formula  space group  functional  result
Li2BC  R3m  DFT-r2SCAN  conventional cell volume (hexagonal axes) 120.0 Å³; number of formula units Z 3
BaBr2  Pbcm  r2SCAN+rVV10  conventional cell volume 435.7 Å³; number of formula units Z 4
ordered HgS0.25Te0.75  P3m1  Stillinger-Weber (force field)  conventional cell volume 250.2 Å³; number of atoms in the cell 8; volume per atom 31.28 Å³
SrMg4Pd2  P42/mnm  r2SCAN+rVV10  conventional cell volume 303.1 Å³; number of formula units Z 2; volume per atom 21.65 Å³
CoZnI3Br  P1  HSE06+D3(BJ)  conventional cell volume 206.7 Å³; number of formula units Z 1
γ-InSe  R3m  r2SCAN+D3(BJ)  conventional cell volume (hexagonal axes) 354.7 Å³; number of atoms in the cell 12; volume per atom 29.56 Å³
LaPd2Au4  I4/mmm  DFT-r2SCAN  conventional cell volume 268.2 Å³; number of formula units Z 2
BaPd4As6  C2/c  DFT-r2SCAN  conventional cell volume (Z = 4) 886.6 Å³
AuGaO2  P4/mmm  r2SCAN+D3(BJ)  conventional cell volume (Z = 1) 52.13 Å³
Hg3ZnS3Te  R3m  HISS  conventional cell volume (hexagonal axes) 623.2 Å³; number of formula units Z 3; volume per atom 25.97 Å³
Co3PdC  Pm-3m  DFT (LDA)  conventional cell volume 50.98 Å³; number of formula units Z 1
KAgS  Cmcm  r2SCANh  conventional cell volume 320.5 Å³; number of formula units Z 4; volume per atom 26.71 Å³
Cs2O  P42/mnm  DFT-r2SCAN  conventional cell volume (Z = 2) 213.4 Å³
Ca3Zr2O7  Cmc21  r2SCAN+rVV10  conventional cell volume (Z = 4) 641.8 Å³
Fr2RbNbTe4  I-42m  DFT-PBEsol  conventional cell volume 735.8 Å³; number of atoms in the cell 16
Cr3Au  Pm-3n  WC  conventional cell volume 102.1 Å³; number of atoms in the cell 8
ordered Mg0.25Cd0.75Te0.5S0.25Se0.25  Pm  DFT (LDA)  conventional cell volume 231.6 Å³; number of atoms in the cell 8
In2Sn3I2  P-4m2  r2SCAN+rVV10  conventional cell volume 269.7 Å³; number of formula units Z 1
stannite-type Cu2ZnSiTe4  -  BEEF-vdW  conventional cell volume 448.6 Å³; number of formula units Z 2; volume per atom 28.03 Å³
WMo  P21/m  MACE-MPA-0 (machine-learned potential)  conventional cell volume 63.44 Å³; number of atoms in the cell 4
1T'-TaTe2  C2/m  DFT-r2SCAN  conventional cell volume 513.2 Å³; number of atoms in the cell 18
Cu4B12S7  I212121  r2SCANh  conventional cell volume (Z = 4) 1182 Å³
GaAl3N2P2  P3m1  PET-MAD-S 1.6 (machine-learned potential)  conventional cell volume 121.8 Å³; number of formula units Z 1
InAl3N4  P21  DFT-r2SCAN  conventional cell volume (64 atoms) 736.0 Å³; volume per atom 11.50 Å³
Li2PbGeCl6  R3  DFT (LDA)  conventional cell volume (hexagonal axes) 638.7 Å³; number of formula units Z 3
Ba3W2O9  R-3m  PBEsol+D3(BJ)  conventional cell volume (hexagonal axes, Z = 3) 568.8 Å³
Be2ZnHgS4  P-42m  DFT-HSE06  conventional cell volume 145.7 Å³; number of formula units Z 1; volume per atom 18.21 Å³
Fe2Co4AlSi  P4/mmm  DFT-r2SCAN  conventional cell volume 89.12 Å³; number of atoms in the cell 8
U2SiN4  I4/mmm  DFT-r2SCAN  conventional cell volume 160.7 Å³; number of formula units Z 2; volume per atom 11.48 Å³
HfZr2N  C2  DFT-HSE06  conventional cell volume 286.6 Å³; number of formula units Z 4
Ca2Pt3Cu  R-3m  SevenNet-0 (machine-learned potential)  conventional cell volume (hexagonal axes, 18 atoms) 334.9 Å³
NaGaW2O8  P2/c  DFT-r2SCAN  conventional cell volume 277.4 Å³; number of atoms in the cell 24